[r2SCAN] monoclinic Na2Tm2B2TeO10 (P2_1/c): average Bader volume per Na atom = 8.6 Å³, average Bader volume per Tm atom = 12.1 Å³, average Bader volume per B atom = 1.5 Å³, average Bader volume per Te atom = 8.4 Å³, average Bader volume per O atom = 14.6 Å³
[r2SCAN] La4RhAu3 (Pmm2): average Bader volume per La atom = 23.4 Å³, average Bader volume per Rh atom = 27.4 Å³, average Bader volume per Au atom = 31.2 Å³
[r2SCAN] monoclinic Ca2Pt6Ge (C2/m): average Bader volume per Ca atom = 12.3 Å³, average Bader volume per Pt atom = 20.8 Å³, average Bader volume per Ge atom = 13.0 Å³
[r2SCAN] Ba3Pt2Sn4 (C2/m): average Bader volume per Ba atom = 29.2 Å³, average Bader volume per Pt atom = 31.1 Å³, average Bader volume per Sn atom = 32.1 Å³
[r2SCAN] Pt8CuGa2 (C2/m): average Bader volume per Pt atom = 16.6 Å³, average Bader volume per Cu atom = 10.5 Å³, average Bader volume per Ga atom = 9.9 Å³
[r2SCAN] Pt8SiB2 (C2/m): average Bader volume per Pt atom = 17.2 Å³, average Bader volume per Si atom = 6.9 Å³, average Bader volume per B atom = 6.0 Å³
[r²SCAN+rVV10] monoclinic AgHg2Br6 (C2/c): average Bader volume per Ag atom = 19.8 Å³, average Bader volume per Hg atom = 23.9 Å³, average Bader volume per Br atom = 33.9 Å³
[r²SCAN+rVV10] orthorhombic FrEuZnTe3 (Cmcm): average Bader volume per Fr atom = 44.0 Å³, average Bader volume per Eu atom = 20.0 Å³, average Bader volume per Zn atom = 16.9 Å³, average Bader volume per Te atom = 48.4 Å³
[r²SCAN+rVV10] CH4FMgNa3O7P2 (P21/m): average Bader volume per F atom = 14.7 Å³
[r2SCAN] tetragonal Mn4Pt15Ga (P4/mmm): average Bader volume per Mn atom = 9.5 Å³, average Bader volume per Pt atom = 16.7 Å³, average Bader volume per Ga atom = 10.2 Å³
[r2SCAN] monoclinic Hf2NiPdSn2 (Pm): average Bader volume per Hf atom = 15.3 Å³, average Bader volume per Ni atom = 17.6 Å³, average Bader volume per Pd atom = 22.6 Å³, average Bader volume per Sn atom = 24.3 Å³
[r²SCAN+rVV10] K2Se5 (P212121): average Bader volume per K atom = 21.6 Å³, average Bader volume per Se atom = 32.0 Å³
[r2SCAN] orthorhombic NiPd2B (Pmma): average Bader volume per Ni atom = 9.3 Å³, average Bader volume per Pd atom = 15.0 Å³, average Bader volume per B atom = 6.9 Å³
[r2SCAN] Au8In3 (C2/m): average Bader volume per Au atom = 19.6 Å³, average Bader volume per In atom = 15.6 Å³
[r²SCAN+rVV10] monoclinic C6H2O2Br4 (P2_1/c): average Bader volume per C atom = 9.0 Å³, average Bader volume per H atom = 1.8 Å³, average Bader volume per O atom = 15.7 Å³, average Bader volume per Br atom = 33.2 Å³
[r2SCAN] monoclinic Y2MgHfO6 (P2_1/c): average Bader volume per Y atom = 12.4 Å³, average Bader volume per Mg atom = 4.6 Å³, average Bader volume per Hf atom = 9.6 Å³, average Bader volume per O atom = 13.7 Å³
[r2SCAN] CrRhAs2 (Pmc21): average Bader volume per Cr atom = 10.6 Å³, average Bader volume per Rh atom = 15.7 Å³, average Bader volume per As atom = 18.1 Å³
[r2SCAN] rhombohedral Ba2PdPt3 (R-3m): average Bader volume per Ba atom = 21.9 Å³, average Bader volume per Pd atom = 19.0 Å³, average Bader volume per Pt atom = 21.6 Å³
[r2SCAN] monoclinic K3Cm(PO4)2 (P2_1/m): average Bader volume per K atom = 18.1 Å³, average Bader volume of Cm = 16.8 Å³, average Bader volume per P atom = 2.8 Å³, average Bader volume per O atom = 15.4 Å³
[r²SCAN+rVV10] monoclinic C14H11NO4 (C2/c): average Bader volume per C atom = 9.8 Å³, average Bader volume per H atom = 4.9 Å³, average Bader volume per O atom = 16.9 Å³, average Bader volume per N atom = 13.6 Å³
[r2SCAN] orthorhombic NaCu2NbS4 (Ama2): average Bader volume per Na atom = 11.0 Å³, average Bader volume per Cu atom = 13.8 Å³, average Bader volume per Nb atom = 13.9 Å³, average Bader volume per S atom = 32.7 Å³
[r2SCAN] MnTe2 (Pnnm): average Bader volume per Mn atom = 14.1 Å³, average Bader volume per Te atom = 35.7 Å³
[r2SCAN] EuCu6P2 (P4/mmm): average Bader volume per Eu atom = 18.8 Å³, average Bader volume per Cu atom = 12.1 Å³, average Bader volume per P atom = 19.6 Å³
[r²SCAN+rVV10] monoclinic ordered SrSn0.5Ge0.5Te2 (P2/m): average Bader volume per Sr atom = 20.6 Å³, average Bader volume per Sn atom = 25.3 Å³, average Bader volume per Ge atom = 21.6 Å³, average Bader volume per Te atom = 44.7 Å³
[r²SCAN+rVV10] rhombohedral Ta4MoSe9S (R3m): average Bader volume per Ta atom = 13.6 Å³, average Bader volume per Mo atom = 14.4 Å³, average Bader volume per Se atom = 25.8 Å³, average Bader volume per S atom = 24.1 Å³
[r²SCAN+rVV10] C12H10BiBr3N2 (P-1): average Bader volume per N atom = 14.5 Å³, average Bader volume per H atom = 6.2 Å³, average Bader volume per C atom = 10.8 Å³, average Bader volume per Bi atom = 21.7 Å³, average Bader volume per Br atom = 39.0 Å³
[r²SCAN+rVV10] monoclinic Ga2ZrBr4Cl2 (C2/m): average Bader volume per Ga atom = 26.9 Å³, average Bader volume per Zr atom = 12.3 Å³, average Bader volume per Br atom = 35.6 Å³, average Bader volume per Cl atom = 30.4 Å³
[r²SCAN+rVV10] orthorhombic SrTeSe2 (Cmc2_1): average Bader volume per Sr atom = 19.5 Å³, average Bader volume per Te atom = 34.6 Å³, average Bader volume per Se atom = 35.4 Å³
[r²SCAN+rVV10] rhombohedral BeTe (R-3m): average Bader volume per Be atom = 2.9 Å³, average Bader volume per Te atom = 47.1 Å³
[r2SCAN] orthorhombic LaPdAs2 (Cmcm): average Bader volume per La atom = 22.6 Å³, average Bader volume per Pd atom = 18.9 Å³, average Bader volume per As atom = 22.7 Å³
[r2SCAN] NiRhPt (Cm): average Bader volume per Ni atom = 10.2 Å³, average Bader volume per Rh atom = 13.9 Å³, average Bader volume per Pt atom = 16.3 Å³
[r2SCAN] hexagonal La3Pd2CuAl3 (P-62m): average Bader volume per La atom = 22.2 Å³, average Bader volume per Pd atom = 25.9 Å³, average Bader volume per Cu atom = 22.8 Å³, average Bader volume per Al atom = 18.5 Å³